When V2MoAl (P42/mmc) is calculated with MACE-MPA-0 (machine-learned potential), the unit cell volume is 115.8 Å³ and the number of formula units Z is 2.
When monoclinic BaSrMgGa<sub>2</sub>As<sub>4</sub> (Cm) is calculated with DFT (r2SCAN), the unit cell volume (18 atoms) is 450.2 Å³ and the volume per atom is 25.01 Å³.
When monoclinic Y<sub>2</sub>MgBe<sub>2</sub>Si<sub>2</sub>O<sub>10</sub> (P2<sub>1</sub>) is calculated with DFT (r2SCAN), the unit cell volume is 371.3 Å³ and the number of formula units Z is 2.
When monoclinic Al<sub>7</sub>P<sub>6</sub>Sb (Cm) is calculated with MACE-MPA-0 (machine-learned potential), the unit cell volume is 608.2 Å³ and the number of formula units Z is 2.
We ran DFT-PBEsol on tetragonal Ti<sub>2</sub>NiPtAl<sub>10</sub> (I4/mmm) and found that its unit cell volume is 439.6 Å³ and its number of formula units Z is 2.
When orthorhombic Cu<sub>4</sub>SnS<sub>4</sub> is calculated with DFT (r2SCAN), the unit cell volume (36 atoms) is 658.1 Å³.
When hexagonal Mn<sub>3</sub>Ni<sub>3</sub>AsP<sub>2</sub> (P-6) is calculated with DFT-PBEsol, the unit cell volume is 102.7 Å³ and the number of atoms in the cell is 9.
We ran PET-MAD-S 1.6 (machine-learned potential) on cubic SrSnSe<sub>2</sub> (Fd-3m) and found that its unit cell volume (Z = 16) is 1880 Å³.